Calculations on cubic Cs8Au3 (Pm-3m, no. 221) with r2SCAN yield a formation energy per atom of -0.18 eV/atom. With r2SCAN, we obtain for orthorhombic BiSbO2S (Cmcm, no. 63) a D_calc of 7.71 g/cm^3, an energy above the convex hull of competing phases of 51 meV/atom and a cohesion energy of 3.72 eV/atom. Calculations on orthorhombic MgPdSn (Pnma, no. 62) with r2SCAN yield a planar-surface αs of 34 %, a LSPR quality factor −ε′/ε″ (λ = 633 nm) of 1.29, a reflectance (633 nm) of 72 %, a luminous transmittance in daylight (10 nm film) of 53 %, a polarization contrast in reflectance at 633 nm of 7 points and a plasma frequency anisotropy ωp,mid/ωp,max along the principal axes of 0.94. With r2SCAN, we obtain for hexagonal CaCu2Si (P6_3/mmc, no. 194) a minimum over directions of the r2SCAN phonon-limited resistivity ρ at 300 K of 9.05 uOhm cm, a resistivity anisotropy ρ_max/ρ_min (r2SCAN) of 4.22, an electron-phonon resistivity at 77 K in the Ziman approximation of 1.97 uOhm cm, a temperature coefficient of the phonon-limited resistivity at 300 K in r2SCAN of 0.363 % per K, a τ_Drude (300 K, r2SCAN) of 13.4 fs and a Drude plasma frequency calculated with r2SCAN of 5.48 eV. Experiment gives MgAu (Pm-3m) a = 3.266 Å (CsCl type (B2)). With PBEsol, we obtain for B2 MgAu (Pm-3m, no. 221) a D_calc of 10.64 g/cm^3, a ⟨dNN⟩ of 2.820 angstrom, a lattice parameter a of 3.257 angstrom and an average of the 8 shortest interatomic distances from the Au site of 2.820 angstrom. Calculations on rhombohedral PbSnF4 (R-3m, no. 166) with r2SCAN yield a volume per atom of 16.9 Å³/atom. Calculations on α-Ta2C (under an applied pressure of 6 GPa) with rSCAN (remark: doubtful) yield a Fermi-surface average of vF of 4.576 10⁵ m/s. Calculations on KCuCl2 (C2/m) with r2SCAN+rVV10 yield a D_calc of 2.70 g/cm^3, an energy above the convex hull of competing phases of 83 meV/atom and a cohesion energy of 3.30 eV/atom.